{"formula": "rutile TiO2", "sg": "P42/mnm", "case": "Pd on Ti's site, in the growth that favours it most", "xc": "r2SCAN with HSE06 band edges", "remark": "further charges may be stable", "ΔEf(q = 0) with the Fermi energy at the VBM [eV]": 1.02, "ΔEf(q = -1) with the Fermi energy at the VBM [eV]": 3.02, "ΔEf(q = -2) with the Fermi energy at the VBM [eV]": 5.21, "ΔEf(q = -3) with the Fermi energy at the VBM [eV]": 8.06, "ΔEf(q = -4) with the Fermi energy at the VBM [eV]": 11.11}
{"formula": "Y3ONS2", "sg": "C2/m", "case": "F on O's site, in the growth that favours it most", "xc": "r2SCAN with HSE06 band edges", "remark": "further charges may be stable", "ΔEf(q = +1) with the Fermi energy at the VBM [eV]": -2.73}
{"formula": "rhombohedral Zn4TeSe3", "sg": "#160", "case": "substitutional nitrogen impurity at the selenium site (N_Se), 3a site at x = 0, y = 0, z = 0.06, growth conditions giving the lowest defect formation energy", "xc": "r2SCAN+rVV10 with HSE06 band edges", "ΔEf(q = 0) with the Fermi energy at the VBM [eV]": 2.01, "ΔEf(q = -1) with the Fermi energy at the VBM [eV]": 2.09}
{"formula": "antiperovskite Sr3SnO", "case": "substitutional chlorine impurity at the oxygen site (Cl_O), optimal growth conditions for forming the defect", "xc": "r2SCAN+rVV10 with HSE06 band edges", "remark": "further charges may be stable", "ΔEf(q = +1) with the Fermi energy at the VBM [eV]": 1.09, "ΔEf(q = 0) with the Fermi energy at the VBM [eV]": 1.25}
{"formula": "marcasite-type osmium ditelluride", "case": "substitutional selenium impurity at the tellurium site (Se_Te), optimal growth conditions for forming the defect", "xc": "r2SCAN with HSE06 band edges", "ΔEf(q = +2) with the Fermi energy at the VBM [eV]": 1.11, "ΔEf(q = +1) with the Fermi energy at the VBM [eV]": 0.67, "ΔEf(q = 0) with the Fermi energy at the VBM [eV]": 0.31}
{"formula": "monoclinic silver tetrachloroaurate (AgAuCl4)", "sg": "#15", "case": "substitutional strontium impurity at the silver site (Sr_Ag), μi fixed by the host's decomposition phases", "xc": "r2SCAN+rVV10 with HSE06 band edges", "remark": "further charges may be stable", "ΔEf(q = +1) with the Fermi energy at the VBM [eV]": -0.25}
{"formula": "triclinic Y2MoO3(SeO3)3", "sg": "#2", "case": "interstitial molybdenum (Mo_i), optimal growth conditions for forming the defect", "xc": "r2SCAN with HSE06 band edges", "ΔEf(q = 0) with the Fermi energy at the VBM [eV]": 6.76, "ΔEf(q = -1) with the Fermi energy at the VBM [eV]": 10.27, "ΔEf(q = -3) with the Fermi energy at the VBM [eV]": 17.96, "ΔEf(q = -4) with the Fermi energy at the VBM [eV]": 22.35}
{"formula": "monoclinic MgCd2Te3", "sg": "#9", "case": "substitutional aluminum impurity at the magnesium site (Al_Mg), optimal growth conditions for forming the defect", "xc": "r2SCAN+rVV10 with HSE06 band edges", "ΔEf(q = +1) with the Fermi energy at the VBM [eV]": -1.14, "ΔEf(q = 0) with the Fermi energy at the VBM [eV]": 0.99, "ΔEf(q = -1) with the Fermi energy at the VBM [eV]": 3.62}
{"formula": "trigonal BaPdTeO6", "sg": "#149", "case": "tellurium-on-palladium antisite defect (Te_Pd), μi fixed by the host's decomposition phases", "xc": "r2SCAN with HSE06 band edges", "remark": "further charges may be stable", "ΔEf(q = +2) with the Fermi energy at the VBM [eV]": -3.46, "ΔEf(q = +1) with the Fermi energy at the VBM [eV]": -1.08, "ΔEf(q = 0) with the Fermi energy at the VBM [eV]": 1.08}
{"formula": "CuMg2GaS4", "sg": "I-42m", "case": "N on S's site, in the growth that favours it most", "xc": "r2SCAN with HSE06 band edges", "remark": "further charges may be stable", "ΔEf(q = 0) with the Fermi energy at the VBM [eV]": 2.39, "ΔEf(q = -1) with the Fermi energy at the VBM [eV]": 3.43}
{"formula": "orthorhombic CdZnS2", "sg": "#26", "case": "sulfur-on-zinc antisite defect (S_Zn), optimal growth conditions for forming the defect", "xc": "r2SCAN with HSE06 band edges", "remark": "further charges may be stable", "ΔEf(q = +2) with the Fermi energy at the VBM [eV]": 1.12, "ΔEf(q = +1) with the Fermi energy at the VBM [eV]": 1.47, "ΔEf(q = 0) with the Fermi energy at the VBM [eV]": 2.08, "ΔEf(q = -1) with the Fermi energy at the VBM [eV]": 3.82, "ΔEf(q = -2) with the Fermi energy at the VBM [eV]": 5.46}
{"formula": "chalcopyrite BeSnP2", "case": "substitutional chromium impurity at the tin site (Cr_Sn), optimal growth conditions for forming the defect", "xc": "r2SCAN with HSE06 band edges", "remark": "further charges may be stable", "ΔEf(q = 0) with the Fermi energy at the VBM [eV]": 1.51, "ΔEf(q = -1) with the Fermi energy at the VBM [eV]": 2.40, "ΔEf(q = -2) with the Fermi energy at the VBM [eV]": 4.09}
{"formula": "monoclinic tricalcium tungstate (Ca3WO6)", "sg": "#14", "case": "substitutional nitrogen impurity at the oxygen site (N_O), 4e (0.26, 0.73, 0.43), under optimal growth conditions for forming this defect", "xc": "r2SCAN with HSE06 band edges", "ΔEf(q = +3) with the Fermi energy at the VBM [eV]": -3.29, "ΔEf(q = +2) with the Fermi energy at the VBM [eV]": -1.50, "ΔEf(q = 0) with the Fermi energy at the VBM [eV]": 2.44, "ΔEf(q = -1) with the Fermi energy at the VBM [eV]": 4.34}
{"formula": "triclinic In3AsSe6", "sg": "#2", "case": "substitutional magnesium impurity at the indium site (Mg_In), 2i, frac. coords. 0.35 0.64 0.64, growth conditions minimizing the defect's E_form", "xc": "r2SCAN+rVV10 with HSE06 band edges", "ΔEf(q = +1) with the Fermi energy at the VBM [eV]": 0.91, "ΔEf(q = 0) with the Fermi energy at the VBM [eV]": 0.85, "ΔEf(q = -1) with the Fermi energy at the VBM [eV]": 0.89}
{"formula": "tetragonal GaAlSb2", "sg": "#115", "case": "substitutional silicon impurity at the gallium site (Si_Ga), optimal growth conditions for forming the defect", "xc": "r2SCAN+rVV10 with HSE06 band edges", "ΔEf(q = +1) with the Fermi energy at the VBM [eV]": 0.21, "ΔEf(q = 0) with the Fermi energy at the VBM [eV]": 1.30, "ΔEf(q = -1) with the Fermi energy at the VBM [eV]": 2.70}
{"formula": "rhombohedral CaSi(BO3)2", "sg": "#148", "case": "substitutional aluminum impurity at the silicon site (Al_Si), optimal growth conditions for forming the defect", "xc": "r2SCAN with HSE06 band edges", "ΔEf(q = 0) with the Fermi energy at the VBM [eV]": 1.00, "ΔEf(q = -1) with the Fermi energy at the VBM [eV]": 2.76}
{"formula": "YScO3", "sg": "Ibca", "case": "Sc vacancy, site 8b at 0.25 0.25 0.25, in the growth that favours it most", "xc": "r2SCAN with HSE06 band edges", "remark": "further charges may be stable", "ΔEf(q = -3) with the Fermi energy at the VBM [eV]": 9.87}
{"formula": "ferroelectric LiTaO3", "sg": "R3c", "case": "Li on Ta's site, in the growth that favours it most", "xc": "r2SCAN with HSE06 band edges", "ΔEf(q = 0) with the Fermi energy at the VBM [eV]": 5.56, "ΔEf(q = -1) with the Fermi energy at the VBM [eV]": 7.78, "ΔEf(q = -2) with the Fermi energy at the VBM [eV]": 10.24, "ΔEf(q = -4) with the Fermi energy at the VBM [eV]": 13.32}
{"formula": "half-Heusler TaCoSn", "case": "substitutional germanium impurity at the tin site (Ge_Sn), optimal growth conditions for forming the defect", "xc": "r2SCAN with HSE06 band edges", "ΔEf(q = 0) with the Fermi energy at the VBM [eV]": 0.24}
{"formula": "Mg2GaPN4", "sg": "Pmn21", "case": "O on N's site, site 2a at 0 0.66 0.67, in the growth that favours it most", "xc": "r2SCAN with HSE06 band edges", "ΔEf(q = +1) with the Fermi energy at the VBM [eV]": -1.14, "ΔEf(q = -1) with the Fermi energy at the VBM [eV]": 6.32}
{"formula": "clinopyroxene MgGeO3", "sg": "C2/c", "case": "Cl on O's site, site 8f at 0.12 0.26 0.12, in the growth that favours it most", "xc": "r2SCAN with HSE06 band edges", "ΔEf(q = +1) with the Fermi energy at the VBM [eV]": -0.86, "ΔEf(q = -1) with the Fermi energy at the VBM [eV]": 7.13}
{"formula": "tetragonal barium calcium tungstate (Ba2CaWO6)", "sg": "#87", "case": "calcium-on-barium antisite defect (Ca_Ba), optimal growth conditions for forming the defect", "xc": "r2SCAN with HSE06 band edges", "ΔEf(q = +2) with the Fermi energy at the VBM [eV]": -0.74}
{"formula": "ZrNBr", "sg": "R-3m", "case": "S on N's site, in the growth that favours it most", "xc": "r2SCAN+rVV10 with HSE06 band edges", "ΔEf(q = +1) with the Fermi energy at the VBM [eV]": -0.03, "ΔEf(q = 0) with the Fermi energy at the VBM [eV]": 2.24}
{"formula": "monoclinic Cu2HgIn2S5", "sg": "#8", "case": "missing copper atom (V_Cu), 2a site at x = 0.19, y = 0, z = 0.19, growth conditions giving the lowest defect formation energy", "xc": "r2SCAN with HSE06 band edges", "ΔEf(q = 0) with the Fermi energy at the VBM [eV]": 0.72, "ΔEf(q = -1) with the Fermi energy at the VBM [eV]": 0.75}